First-principles data

When Sr₁₆HgZr₇O₃₂ (P-1, #2) is calculated with r2SCAN0, the volumetric mass density is 5.36 g/cc and the E_hull (compound itself excluded from the hull) is 64 meV atom⁻¹.
We ran r2SCAN+U on Li₅Ni₂CoMn₂O₁₀ (P1, #1) and found that its volumetric mass density is 4.71 g/cc and its E_hull (compound itself excluded from the hull) is 18 meV atom⁻¹.
We ran r²SCAN on Fe₃₉Co₃₄B₂₇ metallic glass (remark: a learned potential made the glass) and found that its gravimetric density is 7.643 g/cc, its ⟨CN⟩ is 12.11, its bond length averaged over all bonds is 2.400 Å and its formation energy per atom is -0.029 eV/atom.
We ran r²SCAN on Ca₈Rh₂Ga (Cm, #8) and found that its volumetric mass density is 3.02 g/cc.
When Cu3Au-type Pt₃In is calculated with r²SCAN, the volumetric mass density is 17.97 g/cc, the E_hull (compound itself excluded from the hull) is -38 meV atom⁻¹, the atomisation energy per atom is 5.29 eV/atom and the Fermi-level density of states is 0.78 per eV per atom. As measured, Pt3In (Pm-3m) has a density of 18.33 g/cm³ (yixunite, given as specific gravity).
When wurtzite BeO (P63mc) is calculated with r²SCAN, the volumetric mass density is 3.03 g/cc and the atomisation energy per atom is 6.30 eV/atom. Experimentally, it has a density of 3.01 g/cm³ (theoretical density) and a cohesive energy of 281 kcal/mol.
We ran r²SCAN on Cr₃TcBe (R3m, #160) and found that its volumetric mass density is 7.15 g/cc, its E_hull (compound itself excluded from the hull) is 167 meV atom⁻¹ and its atomisation energy per atom is 4.08 eV/atom.
When Ca₂MgSb₂ (Pnma, #62) is calculated with r2SCAN+rVV10, the volumetric mass density is 3.93 g/cc, the E_hull (compound itself excluded from the hull) is -13 meV atom⁻¹ and the atomisation energy per atom is 3.43 eV/atom.